Formula, Symmetry, Method, Result
Y6P2TeS3, C2/m, r²SCAN, ⟨V_Bader⟩(Y) 15.6 Å3; ⟨V_Bader⟩(P) 30.7 Å3; ⟨V_Bader⟩(Te) 36.5 Å3; ⟨V_Bader⟩(S) 28.6 Å3
Lu2Co12P7, P-6, r²SCAN, ρ_calc 8.71 g cm⁻³; formation energy ΔE_cp relative to the most competing phases 1 meV per atom; cohesive energy of the solid 4.97 eV atom⁻¹; D(E_F) 0.37 per eV per atom